Calculated properties

compound  system  method  remark  result
monoclinic zirconium(IV) oxide  H_i migration, singly positive  RPA+ on HSE06's orbitals  this method missed its lab check  hopping barrier within the (1 0 0) plane 0.52 eV
BN  Be migration by the interstitial mechanism, zinc-blende, charge +2  DFT-HSE06  this method missed its lab check  E_mig for diffusion in three dimensions 1.94 eV
orthorhombic disilicon dinitride oxide  Cu_i migration, net charge 0, unpaired electrons: 1  DFT-HSE06  this method missed its lab check  migration energy barrier in the [0 0 1] direction 0.27 eV
indium monophosphide (InP)  Hf_i migration, net charge +4  RPA+ on HSE06's orbitals  -  E_mig for diffusion in three dimensions 2.51 eV